Calculated properties

We ran r2SCAN on tetragonal lanthanum tantalate (P-4m2) and found that its unit cell volume is 75.23 Å³ and its number of atoms in the cell is 6.
When cubic AgAl5S8 (F-43m) is calculated with PET-OMat-S+D3(BJ) (machine-learned potential), the volume of the unit cell (Z = 4) is 1018 Å³.
We ran SevenNet-l3i5 (machine-learned potential) on orthorhombic ReCoP (Pnma) and found that its volume of the conventional unit cell is 143.5 Å³, its number of formula units Z is 4 and its volume per atom is 11.95 Å³.
We ran r2SCAN on Fr2ZnCdAs2 (P-6m2) and found that its unit cell volume (6 atoms) is 205.7 Å³ and its volume per atom is 34.29 Å³.